monoclinic ZrTa$_3$C$_4$ in C2/m, No. 12, tantalum-site tungsten (site 1 of 2), doped with 8.33% tungsten / r²SCAN / electronic density of states near the Fermi level (within about 0.4 eV) 0.291 states/eV per atom
orthorhombic Mg$_3$Ga$_{13}$ in Amm2, No. 38 / r²SCAN / Bader volume averaged over Mg sites 6.5 Å³ / Bader volume averaged over Ga sites 20.6 Å³
rhombohedral Zr$_4$O in R-3, No. 148, (10-11) surface plane, top layer Zr, then Zr, Zr, O, Zr, Zr, Zr and O / r²SCAN / electron work function 3.25 eV
NaMgAs(001) (P4/nmm) with a SrCuAs(10-10) (P6$_3$/mmc) overlayer / r2SCAN+rVV10 with HSE06 band edges / barrier height for holes going from the film to the substrate 0.937 eV / barrier height for electrons going from the substrate to the film -0.294 eV
Sr2Ga2Si in C2/m / r²SCAN / average volume per atom 26.6 A^3/atom
monoclinic K$_3$Bi$_2$NpS$_6$ in C2/m, No. 12 / r2SCAN+rVV10 shifted to the HSE06 gap / refractive index at 589 nm normal to the ab plane 2.46 / refractive index at 589 nm in a direction 38° from the a axis 2.70 / refractive index at 589 nm in a direction 38° from the b axis 2.71
trigonal InGa$_3$N$_4$ in P3m1, No. 156, evaluated at temperature T = 600 K / r²SCAN / a-axis lattice thermal conductivity of a single 100 nm grain 24 W/mK / b-axis lattice thermal conductivity of a single 100 nm grain 24 W/mK / κ$_L$ along c in a single 100 nm grain 9.6 W/mK
tetragonal VAu$_3$ in I4/mmm, No. 139, gold-site silver (site 1 of 2), substitution level 1/24 / r²SCAN / ΔE$_{sub}$ 0.22 eV
tetragonal Rh$_6$PdPt in P4/mmm, No. 123 / r²SCAN / rhodium 4d occupation number per atom 8.2 / occupied Rh 4d band center relative to the Fermi level -2.91 eV / palladium 4d occupation number per atom 9.1 / occupied Pd 4d band center relative to the Fermi level -3.61 eV / platinum 5d occupation number per atom 8.8 / occupied Pt 5d band center relative to the Fermi level -4.25 eV
tetragonal Y$_3$Cu$_2$Au in P4/mmm, No. 123 / r²SCAN / C11 128 GPa / C12 55.8 GPa / C13 57.9 GPa / C33 128 GPa / C44 36.5 GPa / C66 36.4 GPa
cubic ZnIr$_2$S$_4$ in Fd-3m, No. 227 / r²SCAN / optical permittivity ε$_{opt}$ 10.5 / lattice contribution to the static dielectric constant 1.15 / n 3.24 / birefringence 0.000 / sub-bandgap reflectance 0.279 / electronic polarizability 22.7 Å³ per formula unit
cubic BaSi$_2$, barium-site rubidium, substitution level 1/8 / SCAN (remark: doubtful: it includes the strain energy of another functional's geometry) / ΔE$_{sub}$ 1.52 eV
Zr3Ni2 in P4/mbm / r²SCAN / optical reflectivity R at 450 nm 50 % / optical reflectivity R at 550 nm 59 % / optical reflectivity R at 633 nm 60 % / optical reflectivity R at 650 nm 61 %
Sb$_2$Se$_3$(100) (Pnma)/TiO$_2$(112) (I4$_1$/amd) / r2SCAN+rVV10 / ideal work of separation (W$_{sep}$) 0.250 J m⁻² / shortest interatomic distance across the interface 2.78 Å / interface dipole potential step ΔV -0.599 eV
orthorhombic Ca$_2$HfS$_4$ in Cmmm, No. 65, evaluated at temperature T = 300 K / r²SCAN / median velocity of phonons carrying heat along the best-conducting direction 2.3 km/s / median lifetime of the phonons responsible for heat conduction along the easiest heat-flow direction 9.2 ps
Ba5LaSi6 in Pnma / r²SCAN / C11 54.0 GPa / C12 22.2 GPa / C13 18.6 GPa / C22 82.1 GPa / C23 23.0 GPa / C33 59.7 GPa
cubic Ba$_4$AuSe$_3$ in Pm-3m, No. 221 / r2SCAN+rVV10 / density of electronic states at ε$_F$ 0.33 per eV per atom
trigonal Mn$_2$CrTe$_6$ in P-31m, No. 162 / r2SCAN+rVV10 / average net Bader charge per Mn atom 0.84 e / average net Bader charge per Cr atom 0.96 e / average net Bader charge per Te atom -0.44 e
Y3Co7Au2 in Pmma / r²SCAN / density ρ 9.04 g cm⁻³ / ΔE vs. competing phases 50 meV atom⁻¹ / cohesive energy per atom 4.68 eV per atom / DOS at E$_F$ 0.69 per eV per atom
monoclinic BaSb$_2$ in P2$_1$/m, No. 11, (10-2) surface plane, top layer Sb, then BaSb / r2SCAN+rVV10 / outward displacement of the outermost Sb atoms relative to the slab centre 0.06 Å
orthorhombic SmPtAl in Pnma, No. 62 / r²SCAN / Bader volume averaged over Sm sites 18.3 Å³ / Bader volume averaged over Pt sites 32.8 Å³ / Bader volume averaged over Al sites 9.9 Å³
orthorhombic Ba$_2$ZnBiSb in Cmc2$_1$, No. 36, antimony-121 Mössbauer spectra / r2SCAN+rVV10 / Sb isomer shift relative to InSb 0.76 mm/s / quadrupole coupling eQV_zz at the Sb site 9.37 mm/s / V$_{zz}$ at the Sb nucleus 21.4 ×10²¹ V/m² / EFG asymmetry (Sb) 0.97
YRh2Zn in P4/mmm / r²SCAN / interband imaginary permittivity ε″ at 3 eV 16 / interband imaginary permittivity ε″ at 5 eV 12
CdCoSnO4 in Imma / HSE / computed direct gap E$_g$^dir 1.88 eV / computed band gap with SOC 1.85 eV